{"formula": "Mn2PS6", "sg": "P-31m", "xc": "r2SCAN+rVV10", "isochoric heat capacity (50 K) [J/(mol K)]": 21.6, "isochoric heat capacity (100 K) [J/(mol K)]": 81.0, "isochoric heat capacity (200 K) [J/(mol K)]": 163.8, "isochoric heat capacity (298 K) [J/(mol K)]": 193.5, "isochoric heat capacity (600 K) [J/(mol K)]": 216.0, "isochoric heat capacity (1000 K) [J/(mol K)]": 221.4}
{"formula": "Co66B27Fe7 metallic glass", "xc": "DFT-r2SCAN", "remark": "a learned potential made the glass", "vibrational entropy at 300 K [k_B per atom]": 2.78, "zero-point energy [meV/atom]": 53.8}
{"formula": "cubic Fe2Pa", "sg": "Fd-3m, #227", "xc": "r2SCAN, harmonic", "ratio of the lowest phonon gap's upper edge to its lower (1 if there is no gap) by r2SCAN": 1.19, "zero-point energy by r2SCAN [meV per atom]": 27.1, "vibrational entropy at 298 K by r2SCAN [J/(mol K)]": 114.3}
{"formula": "hexagonal FeHf2As2", "sg": "P63/mmc, #194", "xc": "DFT-r2SCAN", "energy above hull [meV/atom]": 174, "cohesive energy [eV/atom]": 5.37, "states at Fermi level [per eV per atom]": 0.49, "unenhanced Sommerfeld coefficient [mJ/(mol K²)]": 5.80, "density [g/cm³]": 10.93, "formation energy with spin-orbit coupling [eV/atom]": -0.745}
{"formula": "Sc2Ag3Ga2", "sg": "Cmmm", "xc": "DFT-r2SCAN", "energy above hull [meV/atom]": 60, "cohesive energy [eV/atom]": 3.54, "states at Fermi level [per eV per atom]": 0.52, "unenhanced Sommerfeld coefficient [mJ/(mol K²)]": 8.61, "density [g/cm³]": 7.21}
{"formula": "tetragonal Y5Te", "sg": "P4/mmm, #123", "xc": "DFT-r2SCAN", "energy above hull [meV/atom]": 109, "cohesive energy [eV/atom]": 4.23, "states at Fermi level [per eV per atom]": 0.82, "unenhanced Sommerfeld coefficient [mJ/(mol K²)]": 11.64, "density [g/cm³]": 5.09, "formation energy with spin-orbit coupling [eV/atom]": -0.415}
{"formula": "Ti2Zn2In", "sg": "P4/m", "case": "double counting: fixed, bands: pbesol, kelvin: 600", "xc": "PBEsol+DMFT at 600 K with a fixed double counting", "magnetic ions' share of the states at the poorer edge of the gap by DMFT, taken as 0 if there is no gap or a wide band sets it [%]": 0.00, "electronic heat capacity coefficient by DMFT [mJ/(mol K²)]": 8.85}
{"formula": "HfGeO4", "sg": "Pmmm", "xc": "PET-OMAD-S (machine-learned potential)", "lowest optical phonon at the zone centre (negative if imaginary) [cm⁻¹]": 56.15, "mean linear thermal expansion coefficient at 300 K [10⁻⁶/K]": 4.061, "mean Grüneisen parameter at 300 K": 0.885, "heat capacity at constant pressure at 300 K [J/(mol K)]": 114.24, "entropy at 298.15 K [J/(mol K)]": 117.60}
{"formula": "orthorhombic MoMn3", "sg": "Immm, #71", "case": "-0.8% biaxial strain parallel to (001)", "xc": "PBEsol+DMFT", "electronic heat capacity coefficient γ [mJ/(mol K²)]": 57.00}
{"formula": "Sn2P2S6", "sg": "Pc", "experiment": "heat capacity 240 J/(mol K) (298 K)", "xc": "r2SCAN+rVV10", "isochoric heat capacity (50 K) [J/(mol K)]": 73, "isochoric heat capacity (100 K) [J/(mol K)]": 134, "isochoric heat capacity (200 K) [J/(mol K)]": 191, "isochoric heat capacity (298 K) [J/(mol K)]": 217, "isochoric heat capacity (600 K) [J/(mol K)]": 240, "isochoric heat capacity (1000 K) [J/(mol K)]": 246}
{"formula": "tetragonal Sn3Ir4Sr2Ge", "sg": "P-4m2, #115", "xc": "DFT-r2SCAN", "energy above hull [meV/atom]": 54, "cohesive energy [eV/atom]": 5.09, "states at Fermi level [per eV per atom]": 0.46, "unenhanced Sommerfeld coefficient [mJ/(mol K²)]": 10.8, "density [g/cm³]": 10.61, "formation energy with spin-orbit coupling [eV/atom]": -0.501}
{"formula": "trigonal Pt2VSe3Te3", "sg": "P31m, #157", "xc": "PBEsol+DMFT", "electronic heat capacity coefficient γ [mJ/(mol K²)]": 55.413}
{"formula": "triclinic PtAg2TlCl8", "sg": "P-1, #2", "xc": "r2SCAN+rVV10", "energy above hull [meV/atom]": 82, "cohesive energy [eV/atom]": 2.84, "states at Fermi level [per eV per atom]": 0.26, "unenhanced Sommerfeld coefficient [mJ/(mol K²)]": 7.4, "density [g/cm³]": 5.10, "formation energy with spin-orbit coupling [eV/atom]": -0.724}
{"formula": "monoclinic Y4CO3", "sg": "P2/c, #13", "xc": "DFT-r2SCAN", "energy above hull [meV/atom]": 41, "cohesive energy [eV/atom]": 6.64, "states at Fermi level [per eV per atom]": 0.25, "unenhanced Sommerfeld coefficient [mJ/(mol K²)]": 4.72, "density [g/cm³]": 5.95}
{"formula": "tetragonal Fe2RuMo", "sg": "P4/mmm, #123", "xc": "PBEsol+DMFT", "remark": "not the ground state", "electronic heat capacity coefficient γ [mJ/(mol K²)]": 20.284}
{"formula": "CsBeCl3", "sg": "C2/m", "xc": "r2SCAN+rVV10", "isochoric heat capacity (50 K) [J/(mol K)]": 48.0, "isochoric heat capacity (100 K) [J/(mol K)]": 76.0, "isochoric heat capacity (200 K) [J/(mol K)]": 99.5, "isochoric heat capacity (298 K) [J/(mol K)]": 110.0, "isochoric heat capacity (600 K) [J/(mol K)]": 120.5, "isochoric heat capacity (1000 K) [J/(mol K)]": 123.0}
{"formula": "orthorhombic Ga2PtPd2Rh", "sg": "Pmc21, #26", "xc": "DFT-r2SCAN", "energy above hull [meV/atom]": 3, "cohesive energy [eV/atom]": 4.77, "states at Fermi level [per eV per atom]": 0.38, "unenhanced Sommerfeld coefficient [mJ/(mol K²)]": 5.34, "density [g/cm³]": 12.46, "formation energy with spin-orbit coupling [eV/atom]": -0.589}
{"formula": "monoclinic Pd2Ba3Sb4", "sg": "C2/m, #12", "xc": "r2SCAN+rVV10", "energy above hull [meV/atom]": 14, "cohesive energy [eV/atom]": 3.99, "states at Fermi level [per eV per atom]": 0.38, "unenhanced Sommerfeld coefficient [mJ/(mol K²)]": 8.01, "density [g/cm³]": 6.57, "formation energy with spin-orbit coupling [eV/atom]": -1.019}
{"formula": "monoclinic BiLuO4", "sg": "C2/c, #15", "xc": "DFT-r2SCAN", "isochoric heat capacity (50 K) [J/(mol K)]": 24.6, "isochoric heat capacity (100 K) [J/(mol K)]": 55.2, "isochoric heat capacity (200 K) [J/(mol K)]": 97.2, "isochoric heat capacity (298 K) [J/(mol K)]": 118.8, "isochoric heat capacity (600 K) [J/(mol K)]": 140.4, "isochoric heat capacity (1000 K) [J/(mol K)]": 146.4}
{"formula": "NbNi3Se4", "sg": "P-43m", "xc": "DFT-r2SCAN", "energy above hull [meV/atom]": 60, "cohesive energy [eV/atom]": 4.33, "states at Fermi level [per eV per atom]": 0.32, "unenhanced Sommerfeld coefficient [mJ/(mol K²)]": 6.08, "density [g/cm³]": 5.78}
{"formula": "TaRuIrGa", "sg": "I-4m2", "xc": "DFT-r2SCAN", "energy above hull [meV/atom]": 48, "cohesive energy [eV/atom]": 6.66, "states at Fermi level [per eV per atom]": 0.25, "unenhanced Sommerfeld coefficient [mJ/(mol K²)]": 2.36, "density [g/cm³]": 15.22, "formation energy with spin-orbit coupling [eV/atom]": -0.606}
{"formula": "tetragonal AlMn4Ti5", "sg": "P4/m, #83", "case": "double counting: fixed, bands: pbesol, kelvin: 600", "xc": "PBEsol+DMFT at 600 K with a fixed double counting", "magnetic ions' share of the states at the poorer edge of the gap by DMFT, taken as 0 if there is no gap or a wide band sets it [%]": 0.00, "electronic heat capacity coefficient by DMFT [mJ/(mol K²)]": 40}
{"formula": "cubic ZnCo4Sc", "sg": "F-43m, #216", "xc": "PBEsol+DMFT", "electronic heat capacity coefficient γ [mJ/(mol K²)]": 66.12}
{"formula": "orthorhombic Pt2NiCo5", "sg": "Amm2, #38", "xc": "PBEsol+DMFT", "electronic heat capacity coefficient γ [mJ/(mol K²)]": 174.96}